Calculations on Cs5AuI4 [I4/m] with r2SCAN+rVV10 yield a heat of formation of -1.45 eV per atom. With LDA, we obtain for Pd2CuIn [P4/mmm] a heat of formation of -0.42 eV per atom. Calculations on PtRuNiSi3 [Pm] with TM (remark: doubtful: it includes the strain energy of another functional's geometry) yield a heat of formation of -0.63 eV per atom. With SevenNet-0 (machine-learned potential), we obtain for PbSnHgSe3 [Imm2] a heat of formation of -0.35 eV per atom. With r2SCAN+D3(BJ)-ATM, we obtain for C8H18N2S4 [C2/m] a heat of formation of -0.16 eV per atom. Calculations on CsAg2NbCl8 [P-1] with r2SCAN+rVV10 yield a heat of formation of -1.37 eV per atom. With r2SCAN+U, we obtain for YFeF6 [R-3] a heat of formation of -3.51 eV per atom. With r2SCAN+U, we obtain for NiV11O18 [P1] a heat of formation of -2.42 eV per atom. With SevenNet-0 (machine-learned potential), we obtain for Hf4MgN2S [P-6m2] a heat of formation of -1.28 eV per atom. Calculations on Tb2Rh3Ge [R-3m] with r2SCAN yield a heat of formation of -0.96 eV per atom. Calculations on Ag3Sn5 [Pmmm] with PET-MAD-S 1.6 (machine-learned potential) yield a heat of formation of 0.18 eV per atom. In the lab, TaCl4 (C2/m) shows a formation enthalpy of -705 kJ/mol (monoclinic, 298 K). With PBEsol, we obtain for TaCl4 [C2/m] a heat of formation of -1.39 eV per atom.